DFT results

We ran MACE-MPA-0 (machine-learned potential) on K3MoS4 (I-43m) and found that its C11 is 27.95 GPa, its C12 is 0.98 GPa and its C44 is -6.65 GPa.
We ran SevenNet-0 (machine-learned potential) on ZrCu2Ga (Fm-3m) and found that its C11 is 118.8 GPa, its C12 is 135.5 GPa and its C44 is 0.46 GPa.
When NaHSe (R-3m) is calculated with MACE-MPA-0 (machine-learned potential), the C11 is 20.46 GPa, the C12 is 27.20 GPa, the C13 is 11.35 GPa, the C33 is 27.71 GPa and the C44 is 8.60 GPa.